crystal; symmetry; functional; result
Li3VF6; Pna21; r2SCAN+U; "V_zz(V) 8.45 ×10²¹ V/m²; asymmetry parameter η of the V EFG tensor 0.68; magnitude of e²qQ/h at the V site 10.6 MHz; maximum vanadium nuclear quadrupole resonance (NQR) frequency 2.17 MHz"
SrRh₆SiP₃; P6̄m2, hexagonal; r2SCAN; "V_zz(Sr) -2.35 ×10²¹ V/m²; asymmetry parameter η of the Sr EFG tensor 0.00; magnitude of e²qQ/h at the Sr site 17.3 MHz; maximum strontium nuclear quadrupole resonance (NQR) frequency 2.89 MHz; V_zz(Si) -0.23 ×10²¹ V/m²; asymmetry parameter η of the Si EFG tensor 0.00"
V₅Ge₃; P6₃/mcm, hexagonal; r2SCAN; "V_zz(Ge) 8.57 ×10²¹ V/m²; asymmetry parameter η of the Ge EFG tensor 0.44; magnitude of e²qQ/h at the Ge site 40.6 MHz; maximum germanium nuclear quadrupole resonance (NQR) frequency 6.67 MHz"
YFe₁₂B₆; R3̄m, rhombohedral; r2SCAN; "V_zz(Y) -6.04 ×10²¹ V/m²; asymmetry parameter η of the Y EFG tensor 0.00; V_zz(B) 0.94 ×10²¹ V/m²; asymmetry parameter η of the B EFG tensor 0.52; magnitude of e²qQ/h at the B site 0.925 MHz; maximum boron nuclear quadrupole resonance (NQR) frequency 0.483 MHz"
YHf₂N₃; Immm, orthorhombic; r2SCAN; "V_zz(Y) -6.07 ×10²¹ V/m²; asymmetry parameter η of the Y EFG tensor 0.54; V_zz(Hf) 10.4 ×10²¹ V/m²; asymmetry parameter η of the Hf EFG tensor 0.14; magnitude of e²qQ/h at the Hf site 850 MHz; maximum hafnium nuclear quadrupole resonance (NQR) frequency 182 MHz"
Na2In2B2P4O16(OH)2; P21/c; r2SCAN; "V_zz(B) 0.34 ×10²¹ V/m²; asymmetry parameter η of the B EFG tensor 0.41; magnitude of e²qQ/h at the B site 0.337 MHz; maximum boron nuclear quadrupole resonance (NQR) frequency 0.173 MHz"
CdInGaTeSe3; P1; r2SCAN+rVV10; "V_zz(Cd) -1.19 ×10²¹ V/m²; asymmetry parameter η of the Cd EFG tensor 0.84; V_zz(In) 1.70 ×10²¹ V/m²; asymmetry parameter η of the In EFG tensor 0.79; magnitude of e²qQ/h at the In site 31.7 MHz; maximum indium nuclear quadrupole resonance (NQR) frequency 5.01 MHz"
MoP₂O₆(P₂O₇); P2₁2₁2₁, orthorhombic; r2SCAN; "V_zz(Mo) -3.18 ×10²¹ V/m²; asymmetry parameter η of the Mo EFG tensor 0.59; magnitude of e²qQ/h at the Mo site 1.69 MHz; maximum molybdenum nuclear quadrupole resonance (NQR) frequency 0.479 MHz"
Fe₂Pt₈In; C2/m, monoclinic; r2SCAN; "V_zz(Fe) -1.19 ×10²¹ V/m²; V_zz(In) -5.82 ×10²¹ V/m²; asymmetry parameter η of the In EFG tensor 0.16; magnitude of e²qQ/h at the In site 109 MHz; maximum indium nuclear quadrupole resonance (NQR) frequency 18.1 MHz"
Sb(SeO₃)₂; R3, rhombohedral; r2SCAN+rVV10; "V_zz(Sb) -3.40 ×10²¹ V/m²; asymmetry parameter η of the Sb EFG tensor 0.00; magnitude of e²qQ/h at the Sb site 44.6 MHz; maximum antimony nuclear quadrupole resonance (NQR) frequency 13.4 MHz"
Ca3PdSn3; C2/m; r2SCAN; "V_zz(Pd) 6.54 ×10²¹ V/m²; asymmetry parameter η of the Pd EFG tensor 0.23; magnitude of e²qQ/h at the Pd site 104 MHz; maximum palladium nuclear quadrupole resonance (NQR) frequency 31.0 MHz"
Li₂AgIrF₈; Cmmm, orthorhombic; r2SCAN; "V_zz(Li) -0.056 ×10²¹ V/m²; magnitude of e²qQ/h at the Li site 0.054 MHz; maximum lithium nuclear quadrupole resonance (NQR) frequency 0.027 MHz; V_zz(Ag) 8.46 ×10²¹ V/m²"
Ba₂CuAu₆Ge; R3̄m, rhombohedral; r2SCAN; "V_zz(Ba) -1.39 ×10²¹ V/m²; asymmetry parameter η of the Ba EFG tensor 0.04; magnitude of e²qQ/h at the Ba site 7.96 MHz; maximum barium nuclear quadrupole resonance (NQR) frequency 3.98 MHz; V_zz(Cu) -2.89 ×10²¹ V/m²; asymmetry parameter η of the Cu EFG tensor 0.01"
La₃Zn₄Si₂; C2/m, monoclinic; r2SCAN; "V_zz(Si) -1.78 ×10²¹ V/m²; asymmetry parameter η of the Si EFG tensor 0.10"
V₂FePt₈; C2/m, monoclinic; r2SCAN; "V_zz(V) -1.66 ×10²¹ V/m²; magnitude of e²qQ/h at the V site 2.08 MHz; maximum vanadium nuclear quadrupole resonance (NQR) frequency 0.443 MHz; V_zz(Fe) -1.79 ×10²¹ V/m²; asymmetry parameter η of the Fe EFG tensor 0.52"
CaY₃Ru; P2₁/m, monoclinic; r2SCAN; "V_zz(Ca) -1.21 ×10²¹ V/m²; asymmetry parameter η of the Ca EFG tensor 0.14; magnitude of e²qQ/h at the Ca site 1.19 MHz; maximum calcium nuclear quadrupole resonance (NQR) frequency 0.255 MHz; V_zz(Ru) -5.72 ×10²¹ V/m²; asymmetry parameter η of the Ru EFG tensor 0.29"